We ran r2SCAN with HSE06 band edges on Cd on U's site in Na4CdU3N8 [R-3m] (in equilibrium with the phases into which the crystal would decompose) (remark: further charges may be stable) and found that its formation energy at the VBM for charge state -4 is 7.96 eV. We ran r2SCAN+rVV10 on the (111) surface of UH12C8O6 [P-1] (outermost layer O (out of CO), subsurface H, C, O, H, HCO, C (out of CO) and H) and found that its displacement of surface oxygen atoms away from the middle of the slab is 0.08 Å. When CoPd2Sn4 [R-3m] is calculated with r2SCAN meta-GGA, the ⟨q_Bader⟩(Co) is -0.20 e, the ⟨q_Bader⟩(Pd) is -0.76 e and the ⟨q_Bader⟩(Sn) is 0.43 e. When CaIr3Sn7 [R-3c] is calculated with r2SCAN meta-GGA, the density of electronic states at ε_F is 0.23 per eV per atom. When MgTiPdIn [P4mm] is calculated with r2SCAN meta-GGA, the absorption cross section per unit volume of a small sphere in water from 400 to 700 nm is 11 μm²/μm³ and the absorption cross section per unit volume of a small sphere in water from 700 to 1350 nm is 5.2 μm²/μm³. When a neutral F vacancy (Vac_F) in Mn2VF6 [P42/mnm] (4f site (0.3, 0.3, 0), under F-rich conditions) is calculated with r2SCAN+U, the ΔM_net is 1 μ_B. We ran r2SCAN meta-GGA on Zr5O2 [C2/c] and found that its nearest-neighbour Zr–O distance is 2.26 Å. When Mg3RuPd2In3 [P-62m] is calculated with r2SCAN meta-GGA, the nearest-neighbour Ru–In distance is 2.71 Å, the nearest-neighbour Pd–In distance is 2.77 Å and the nearest-neighbour Mg–Pd distance is 2.89 Å. We ran r2SCAN meta-GGA on RbF4 [P1] and found that its rigidity modulus is 5.6 GPa, its Young's modulus E is 14.8 GPa, its Poisson's ratio (μ) is 0.33, its density ρ is 2.98 g cm⁻³, its bulk modulus is 14.4 GPa and its universal anisotropy index A^U is 2.8. When Ba2GaSnP [P21/m] is calculated with r2SCAN+rVV10, the incompressibility is 33 GPa. We ran HSE06 hybrid DFT on CdAs2 [I4122] and found that its calculated direct band gap is 1.50 eV. We ran HISS on the (100) surface of YNi2Zn4 [I4/mmm] (9.5-Å-thick slab) and found that its calculated VBM–CBM gap is 0.00 eV. We ran r2SCAN meta-GGA on BiInTe3 [R3m] and found that its density of states N(E) averaged over approximately E_F ± 0.2 eV is 0.563 states/eV per atom. We ran r2SCAN meta-GGA on ScTiCu4 [P4/mmm] and found that its net spin moment is 0.09 μB/atom. When Hf2MoSb [P4/mmm] is calculated with r2SCAN meta-GGA, the lightness in the CIE L*a*b* color space is 77, the CIELAB a* (+ red, − green) is -2, the CIELAB b* (+ yellow, − blue) is 1 and the C*_ab is 2. We ran HSE06 hybrid DFT on Si at the Ga position (Si_Ga) in AgZn3GaS5 [P1] (1a (0.51, 0.73, 0.2)) and found that its (0/+1) charge transition level above the VBM is 2.82 eV and its (0/+1) charge transition level below the CBM is 0.04 eV. When Li at the Mg position (Li_Mg) in MgCdO2 [R-3m] is calculated with r2SCAN with HSE06 band edges, the (-1/0) charge transition level above the VBM is 0.70 eV and the (-1/0) charge transition level below the CBM is 2.23 eV. We ran HSE06 hybrid DFT on Mg2ZnS3 [P-3m1] and found that its calculated VBM–CBM gap is 2.64 eV. When F at the Te position (F_Te) in Cd4TeSe3 [R3m] is calculated with r2SCAN+rVV10 with HSE06 band edges, the (0/+1) charge transition level above the VBM is 0.90 eV and the (0/+1) charge transition level below the CBM is 0.02 eV. We ran r2SCAN+rVV10 on SrCu2Bi2 [P21/m] and found that its cell volume per atom is 24.0 Å³/atom. We ran r2SCAN meta-GGA on K2HgSnSe4 [I-42m] (1 GPa) and found that its volumetric strain is -3.967 %. We ran HSE06 hybrid DFT on Sr5MnO6 [Pca21] and found that its calculated VBM–CBM gap is 3.23 eV. When O at the F position (O_F) in K5H4F [Immm] (1 out of 5) is calculated with DD-RSH-CAM, the calculated ε(lowest unoccupied) − ε(highest occupied) is 5.558 eV, the M_tot per cell is 1 μ_B and the largest single-site spin moment (m_max) is 0.970 μ_B. We ran r2SCAN meta-GGA on Ag6ZrF12 [R-3] and found that its net spin moment is 0.11 μB/atom. We ran r2SCAN meta-GGA on Fr4Ca3H10 [I4/mmm] and found that its electron DOS effective mass is 1.6 m₀, its CB effective density of states at 300 K is 5.1e+19 per cm³, its energy separation to the next conduction band is 0.29 eV, its hole eff. mass is 1.4 m₀, its DOS effective mass m*_DOS (holes) is 3.0 m₀ and its valence-band effective DOS at 300 K is 1.3e+20 per cm³. When Pb3SnSe3Te [R3m] ((0001) in-plane biaxial strain of -2%) is calculated with r2SCAN meta-GGA, the softest optical mode frequency at q = 0 (negative if unstable) is 33.50 cm⁻¹. We ran r2SCAN meta-GGA on Ti6Pd7Al16 [Fm-3m] and found that its Ti 3d PDOS at E_F (states/eV/Ti atom) is 0.65, its Pd 4d PDOS at E_F (states/eV/Pd atom) is 0.079 and its Al 3p PDOS at E_F (states/eV/Al atom) is 0.16. When the (110) surface of CrGeWO6 [P42nm] (outermost layer 3 O, subsurface Cr2Ge2W2O6, from the bulk band edges) is calculated with r2SCAN+U, the CBM depth below vacuum is 4.73 eV. We ran r2SCAN meta-GGA on ZrPt9Al2 [P4/mmm] and found that its abs(C_Q) for Al is 0.145 MHz and its position of the highest-frequency peak in the aluminum NQR spectrum is 0.044 MHz. We ran r2SCAN+rVV10 on KTl2InBr4 [P2/m] and found that its abs(C_Q) for In is 5.23 MHz and its position of the highest-frequency peak in the indium NQR spectrum is 0.863 MHz. When MnFe7 [I4/mmm] (under +3.6% shear between [100] and [001]) is calculated with MEAM (force field), the E_strained − E_unstrained is 5.520 meV per atom and the shear stress τ is 4.173 GPa. We ran r2SCAN with spin–orbit coupling on holes in MgHgCd2Se4 [I-42m] (remark: The undoped crystal's own electrons and holes change the coefficient by 10 μV/K or more up to 10¹⁸ per cm³ at 900 K, and the second set's often at heavier doping and lower temperature too. Those values hang on the gap, and on giving electrons and holes the same relaxation time. r2SCAN usually makes a gap too narrow. HSE06 gives these bands a gap of 1.50 eV) and found that its peak thermoelectric power factor per relaxation time at 300 K is 7.3 ×10¹⁰ W/(m K² s), its peak thermoelectric power factor per relaxation time at 600 K is 27 ×10¹⁰ W/(m K² s) and its peak thermoelectric power factor per relaxation time at 900 K is 50 ×10¹⁰ W/(m K² s).